First-principles data

Ni5Pt in Cm
functional: r2SCAN
per-atom electron population of the occupied Ni(3d) states: 8.8
band center ε_3d − E_F of occupied Ni states: -2.20 eV
per-atom electron population of the occupied Pt(5d) states: 9.0
band center ε_5d − E_F of occupied Pt states: -4.14 eV

Ca2CuGa3 in Pmm2
functional: r2SCAN
per-atom electron population of the occupied Cu(3d) states: 9.8
band center ε_3d − E_F of occupied Cu states: -3.01 eV
per-atom electron population of the occupied Ga(4s) states: 1.3
band center ε_4s − E_F of occupied Ga states: -6.38 eV
per-atom electron population of the occupied Ga(4p) states: 2.7
band center ε_4p − E_F of occupied Ga states: -2.28 eV

FeCo8Ir2 in C2/m, #12
functional: r2SCAN
per-atom electron population of the occupied Fe(3d) states: 6.7
band center ε_3d − E_F of occupied Fe states: -3.16 eV
per-atom electron population of the occupied Co(3d) states: 7.7
band center ε_3d − E_F of occupied Co states: -2.89 eV
per-atom electron population of the occupied Ir(5d) states: 8.1
band center ε_5d − E_F of occupied Ir states: -3.71 eV

Ru2AlSn in Fm-3m
functional: r2SCAN
per-atom electron population of the occupied Sn(5p) states: 2.4
band center ε_5p − E_F of occupied Sn states: -4.35 eV

CsRu2As2 in I4/mmm
functional: r2SCAN
per-atom electron population of the occupied As(4p) states: 3.5
band center ε_4p − E_F of occupied As states: -3.36 eV

Ca12PdZn6 in Im-3, #204
functional: r2SCAN
per-atom electron population of the occupied Pd(4d) states: 9.7
band center ε_4d − E_F of occupied Pd states: -2.28 eV
per-atom electron population of the occupied Zn(3d) states: 10
band center ε_3d − E_F of occupied Zn states: -7.38 eV

Rb2ZrBi2 in Ibam
functional: r2SCAN+rVV10
per-atom electron population of the occupied Rb(4p) states: 6.0
centroid of the occupied Rb 4p PDOS (E_VBM = 0): -12.18 eV
per-atom electron population of the occupied Zr(4d) states: 2.8
centroid of the occupied Zr 4d PDOS (E_VBM = 0): -1.66 eV
per-atom electron population of the occupied Bi(6s) states: 1.7
centroid of the occupied Bi 6s PDOS (E_VBM = 0): -10.16 eV

Ba2SrIn2Sb4 in C2/m, #12
functional: r2SCAN+rVV10
per-atom electron population of the occupied Ba(5p) states: 6.0
band center ε_5p − E_F of occupied Ba states: -14.10 eV
per-atom electron population of the occupied In(5s) states: 1.2
band center ε_5s − E_F of occupied In states: -6.19 eV
per-atom electron population of the occupied In(5p) states: 1.9
per-atom electron population of the occupied Sb(5s) states: 1.7

Ti3Ni4Ge2Si2 in Immm, #71
functional: r2SCAN
per-atom electron population of the occupied Ge(4p) states: 3.2
band center ε_4p − E_F of occupied Ge states: -3.80 eV
per-atom electron population of the occupied Si(3p) states: 3.2
band center ε_3p − E_F of occupied Si states: -4.34 eV

C10H8ClMnN3O2 in P-1, #2
functional: r2SCAN+rVV10
per-atom electron population of the occupied N(2p) states: 3.2
centroid of the occupied N 2p PDOS (E_VBM = 0): -5.51 eV
per-atom electron population of the occupied H(1s) states: 0.6
centroid of the occupied H 1s PDOS (E_VBM = 0): -6.80 eV
per-atom electron population of the occupied Cl(3p) states: 5.7
centroid of the occupied Cl 3p PDOS (E_VBM = 0): -3.09 eV

CePdSn in Pnma, #62
functional: r2SCAN
per-atom electron population of the occupied Sn(5s) states: 1.3
band center ε_5s − E_F of occupied Sn states: -7.43 eV
per-atom electron population of the occupied Sn(5p) states: 2.8
band center ε_5p − E_F of occupied Sn states: -2.19 eV

In2SnBr2Cl2 in C2/m, #12
functional: r2SCAN+rVV10
per-atom electron population of the occupied Br(4p) states: 5.3
centroid of the occupied Br 4p PDOS (E_VBM = 0): -2.71 eV
per-atom electron population of the occupied Cl(3p) states: 5.4
centroid of the occupied Cl 3p PDOS (E_VBM = 0): -3.25 eV

Ni12Pt2Ge7 in P-6
functional: r2SCAN
per-atom electron population of the occupied Ge(4p) states: 3.0
band center ε_4p − E_F of occupied Ge states: -4.69 eV

YRuCuSi2 in I-4m2, #119
functional: r2SCAN
per-atom electron population of the occupied Si(3p) states: 3.0
band center ε_3p − E_F of occupied Si states: -3.81 eV

Cs2RbSiF7 in Cmmm, #65
functional: r2SCAN
per-atom electron population of the occupied Cs(5p) states: 5.9
centroid of the occupied Cs 5p PDOS (E_VBM = 0): -5.46 eV
per-atom electron population of the occupied Rb(4p) states: 6.0
centroid of the occupied Rb 4p PDOS (E_VBM = 0): -8.29 eV
per-atom electron population of the occupied Si(3p) states: 0.6
centroid of the occupied Si 3p PDOS (E_VBM = 0): -5.39 eV

CsUSe2F in P21/m, #11
functional: r2SCAN+rVV10
per-atom electron population of the occupied Se(4p) states: 4.6
centroid of the occupied Se 4p PDOS (E_VBM = 0): -2.34 eV
per-atom electron population of the occupied F(2p) states: 5.4
centroid of the occupied F 2p PDOS (E_VBM = 0): -6.10 eV

CsAgHfS3 in P21/m
functional: r2SCAN+rVV10
per-atom electron population of the occupied Cs(5p) states: 6.0
centroid of the occupied Cs 5p PDOS (E_VBM = 0): -8.48 eV
per-atom electron population of the occupied Ag(4d) states: 9.7
centroid of the occupied Ag 4d PDOS (E_VBM = 0): -4.06 eV
per-atom electron population of the occupied Hf(5d) states: 2.6
per-atom electron population of the occupied S(3p) states: 4.8

Ca2Ag9Zn3 in C222, #21
functional: r2SCAN
per-atom electron population of the occupied Ag(4d) states: 9.9
band center ε_4d − E_F of occupied Ag states: -5.12 eV
per-atom electron population of the occupied Zn(3d) states: 10
band center ε_3d − E_F of occupied Zn states: -7.55 eV

FeRh3 in P63/mmc, #194
functional: r2SCAN
per-atom electron population of the occupied Fe(3d) states: 6.4
band center ε_3d − E_F of occupied Fe states: -3.62 eV
per-atom electron population of the occupied Rh(4d) states: 8.3
band center ε_4d − E_F of occupied Rh states: -2.95 eV

LaNiTeO6 in C2, #5
functional: r2SCAN+U
per-atom electron population of the occupied Te(5s) states: 0.7
centroid of the occupied Te 5s PDOS (E_VBM = 0): -9.48 eV
per-atom electron population of the occupied Te(5p) states: 1.2
centroid of the occupied Te 5p PDOS (E_VBM = 0): -5.64 eV
per-atom electron population of the occupied O(2p) states: 4.9
centroid of the occupied O 2p PDOS (E_VBM = 0): -2.85 eV

Sc3Rh3Ge2As in P-62m, #189
functional: r2SCAN
per-atom electron population of the occupied Sc(3d) states: 1.8
band center ε_3d − E_F of occupied Sc states: -2.30 eV
per-atom electron population of the occupied Rh(4d) states: 8.3
band center ε_4d − E_F of occupied Rh states: -2.88 eV
per-atom electron population of the occupied Ge(4s) states: 1.4
band center ε_4s − E_F of occupied Ge states: -9.30 eV

Hf6CoIr5 in P2/m
functional: r2SCAN
per-atom electron population of the occupied Hf(5d) states: 3.0
band center ε_5d − E_F of occupied Hf states: -3.32 eV
per-atom electron population of the occupied Co(3d) states: 7.7
band center ε_3d − E_F of occupied Co states: -2.44 eV
per-atom electron population of the occupied Ir(5d) states: 7.9
band center ε_5d − E_F of occupied Ir states: -3.57 eV

NbWMo3 in C2/m, #12
functional: r2SCAN
per-atom electron population of the occupied Nb(4d) states: 4.2
band center ε_4d − E_F of occupied Nb states: -2.39 eV
per-atom electron population of the occupied W(5d) states: 4.8
band center ε_5d − E_F of occupied W states: -2.79 eV
per-atom electron population of the occupied Mo(4d) states: 5.2
band center ε_4d − E_F of occupied Mo states: -2.72 eV

Y2PdGa in P21/m, #11
functional: r2SCAN
per-atom electron population of the occupied Y(4d) states: 1.9
band center ε_4d − E_F of occupied Y states: -1.88 eV
per-atom electron population of the occupied Pd(4d) states: 9.2
band center ε_4d − E_F of occupied Pd states: -3.40 eV
per-atom electron population of the occupied Ga(4s) states: 1.2
band center ε_4s − E_F of occupied Ga states: -6.22 eV